r2SCAN+rVV10 with HSE06 band edges predicts that the hexagonal MoTe2(0001)/Ge2Sb2Te5(0001) heterointerface has a valence band offset ΔE_v (positive if lower in Ge2Sb2Te5) of -0.60 eV and a conduction band offset ΔE_c (positive if lower in Ge2Sb2Te5) of 0.27 eV.
r2SCAN+rVV10 predicts that C8H12N6NiO6 (space group P21/c, #14) has a stiffness matrix element C46 of 4.3 GPa.
r2SCAN gives CdCuLaAs2 (space group P3m1, #156) a density ρ of 6.63 g/cm^3, a formation energy ΔE_cp relative to the most competing phases of 26 meV/atom and an E_coh of 3.73 eV per atom.
r2SCAN gives Zn2BeCdS4 (space group P3m1, #156) a hole eff. mass (directional harmonic avg.) of 0.615 mₑ.
r2SCAN predicts that Mo2RhCo (space group Pmmm) has an average volume per atom of 14 A^3/atom.
r2SCAN+rVV10 predicts that AlF3(01-12) with a Mo3Si(100) overlayer has a shortest nearest-neighbor distance across the interface of 2.16 angstrom and an interfacial dipole energy of -0.77 eV.
r2SCAN with HSE06 band edges gives the point defect Y_i in Y6TeO12 (space group R-3, #148) (Δμ at the growth limit of lowest defect ΔH_f) (remark: further charges may be stable) a defect formation energy at mid-gap of 4.80 eV.
r2SCAN+rVV10 predicts that amorphous Hf48Al25La16Ti11 oxide (remark: a learned potential made the glass) has an isochoric specific heat capacity from harmonic phonons at 500 K of 0.415 J/(g K) and an isochoric specific heat capacity from harmonic phonons at 600 K of 0.430 J/(g K).
r2SCAN+SOC predicts that Rb2TlNpO6 (space group I4/mmm) has a magnitude of the valence-band spin splitting of 0.00 meV, a valence-band spin-splitting coefficient α of 0.00 eV Å, a magnitude of the conduction-band spin splitting of 0.00 meV and a spin-splitting parameter α of the conduction band of 0.00 eV Å.
HSE06 gives TaCd2N3 (space group Cmc21, #36) an electron band mass of 0.53 mₑ.
HSE06 gives the (010) facet of Ca3Sr2Sb4 (space group P21/c, #14) (terminated by Sr over Ca, from the bulk band edges) a surface electron affinity of 2.4 eV.
r2SCAN with HSE06 band edges predicts that the point defect V_Se in Ga4HgP4Se (space group R3m, #160) (remark: further charges may be stable) has a charge-state transition level (+2/0) referenced to the VBM of 0.04 eV, a charge-state transition level (+2/0) under the CBM of 1.59 eV, a charge-state transition level (0/-2) referenced to the VBM of 0.88 eV and a charge-state transition level (0/-2) under the CBM of 0.76 eV.
r2SCAN gives Al3Zn5Y2 (space group P-4m2, #115) a shortest Zn–Al bond length of 2.40 angstrom, a closest Zn–Zn contact distance of 2.47 angstrom, a closest Al–Al contact distance of 2.59 angstrom and a shortest Y–Al bond length of 3.16 angstrom.
r2SCAN+U predicts that SnCrAlO6 (space group P42nm, #102) (temp. 300 K) has a cubic anharmonic force as a percentage of the harmonic force at classical thermal displacements of 15, a percentage contribution of four-phonon processes to the scattering of heat-carrying phonons of 3 and a coherence contribution to lattice thermal conductivity in percent of 5.
r2SCAN+rVV10 predicts that C8H12N2O8Zn (space group P21/c, #14) has a m_h* along b of 8.9 mₑ and a hole effective mass at 4 degrees from the crystallographic c direction of 12 mₑ.
PBEsol gives PdScAs (space group F-43m, #216) a theoretical direct band gap of 0.658 eV.
HSE06 predicts that Fe10O9F11 (space group Pm) has a theoretical bandgap energy of 1.7 eV.
LDA predicts that In2NaKAs2 (space group Cm, #8) (superlattice, 1/1 stacking) (remark: doubtful: it includes the strain energy of another functional's geometry) has an enthalpy of formation of -0.4 eV per atom.
r2SCAN+rVV10 gives GeSb2Te4(0001) with a ferroelectric orthorhombic HfO2(100) overlayer an interfacial work of separation of 0.34 J m⁻², a shortest nearest-neighbor distance across the interface of 3.04 angstrom and an interfacial dipole energy of 0.71 eV.
r2SCAN+rVV10 gives AgYTeSe (space group P21, #4) a ⟨V_Bader⟩(Ag) of 22.3 Å³, a ⟨V_Bader⟩(Y) of 15.6 Å³, a ⟨V_Bader⟩(Te) of 37.2 Å³ and a ⟨V_Bader⟩(Se) of 31.7 Å³.
r2SCAN predicts that LaPd2Al4Si (space group P4/nmm) has a stiffness matrix element C11 of 165 GPa, a stiffness matrix element C12 of 82.7 GPa, a stiffness matrix element C13 of 76.3 GPa, a stiffness matrix element C33 of 188 GPa, a stiffness matrix element C44 of 60.5 GPa and a stiffness matrix element C66 of 59.7 GPa.
r2SCAN gives Sn2InRh2 (space group Pmmn, #59) a reflectance at 450 nm of 49 %, a reflectance at 550 nm of 51 %, a reflectance at 633 nm of 51 % and a reflectance at 650 nm of 52 %.
r2SCAN predicts that Nb2TiO7 (space group Cm, #8) (remark: signs depend on the cell's orientation) has a SHG tensor component d11 of -7.30 pm/V, a SHG tensor component d13 of -0.59 pm/V, a SHG tensor component d32 of -0.50 pm/V, a SHG tensor component d12 of 0.33 pm/V, a SHG tensor component d33 of -0.20 pm/V and a SHG tensor component d31 of -0.10 pm/V.
When MnB2 (AlB2 type, P6/mmm) is measured, the saturation moment per atom is 0.0833 μB (bulk magnetic measurements). r2SCAN gives MnB2 (space group Immm) a magnetization of 0.19 T and a spin polarization at the Fermi level of 48 %.